At the HSE06 level, yttrium cobalt iridium hydride (Y2CoIrH12) in R-3m, no. 166 shows a calculated band gap of 2.54 eV.

At the r2SCAN level, Na2HfSeS2 in C2/m, no. 12 shows an electrons per atom (filled shells, Hf 5d) of 2.5, an electrons per atom (filled shells, Se 4p) of 4.9, a band centre from the valence band top (filled shells, Se 4p) of -1.61 eV, an electrons per atom (filled shells, S 3p) of 4.9 and a band centre from the valence band top (filled shells, S 3p) of -2.11 eV.

At the HSE06 level, interstitial hydrogen at the interface of germanium grown on (001)-oriented Si0.25Ge0.75 (incorporated dose: 1.59x10^14 at/cm2) (remark: the alloy is an ordered stand-in) shows a segregation energy (from the interior of Si0.25Ge0.75) of 0.11 eV, a segregation energy (from the interior of Ge) of -0.06 eV and a partition energy (inside Ge less inside Si0.25Ge0.75) of 0.17 eV.

At the r2SCAN level, gold rhodium selenide (AuRh5Se8) in F-43m, no. 216 shows a states at Fermi level with spin-orbit coupling of 0.43 per eV per atom.

According to r²SCAN+rVV10, the Y-W-Bi compound Y6WBi2 in P-62m, no. 189 has a log moment slope with log volume of 6.90 and a hydrostatic bulk modulus of 60.7 GPa.

At the r2SCAN level, scandium phosphide (Sc3P) in Cmcm, no. 63 shows a formation energy of -0.89 eV/atom.

At the r²SCAN+SOC level, yttrium niobium silicide (YNbSi) in P4/nmm, no. 129 shows a volume of 20.8 Å³/atom.

At the r2SCAN level, YbZr4S8 in R-3m shows a plasma frequency of 2.95 eV, a rms Fermi velocity of 4.34 ×10⁵ m/s, a resistivity times mean free path of 26.1 ×10⁻¹⁶ Ω m², a lowest plasma frequency of 2.14 eV, a highest plasma frequency of 3.28 eV and a resistivity times mean free path along best axis of 21.6 ×10⁻¹⁶ Ω m².

At the r²SCAN+U level, orthorhombic GdMnO3 (calculated at 300 K) shows a lattice thermal conductivity of 5.8 W/(m K), an isotopically pure lattice thermal conductivity of 5.8 W/(m K), a lattice thermal conductivity in 100 nm grains of 4.0 W/(m K), a lattice thermal diffusivity of 2.0 mm²/s, an isochoric heat capacity of 2.84 MJ/(m³ K) and a heat capacity weighted anharmonic linewidth percent of frequency of 1.9.

At the r²SCAN+rVV10 level, RbAgPo in P63/mmc shows an electron mass (in the ab plane) of 0.019 m_e and an electron mass (along c) of 0.34 m_e.

At the r2SCAN level, Sr2Cu(PO4)2 in C2/m, no. 12 shows a bulk over shear modulus of 2.37, a longitudinal sound speed of 5.47 km/s, a transverse sound speed of 2.84 km/s, a mean sound speed of 3.18 km/s, a Debye temperature of 391 K and a minimum lattice thermal conductivity of 1.1 W/(m K).

According to r2SCAN, beta-MnSe has a largest spin moment within a sphere of 4.25 μB.